Simulation summary

Calculations on conduction-band electrons in PtYGe$_2$ [Immm] with r2SCAN+SOC (remark: The undoped crystal's own electrons and holes change the coefficient by 10 μV/K or more up to 10²¹ per cm³ at 300 K, up to 10²¹ at 600 K and up to 10²¹ at 900 K, and the second set's often at heavier doping and lower temperature too. Those values, of which some even have their sign reversed, hang on the overlap, and on giving electrons and holes the same relaxation time. HSE06 gives these bands no gap) yield a thermopower S with 1e+18 carriers/cm³ at 900 K of 8 μV K⁻¹, a thermopower S with 1e+19 carriers/cm³ at 900 K of 8 μV K⁻¹, a thermopower S with 1e+20 carriers/cm³ at 900 K of 8 μV K⁻¹ and a thermopower S with 1e+21 carriers/cm³ at 900 K of 6 μV K⁻¹.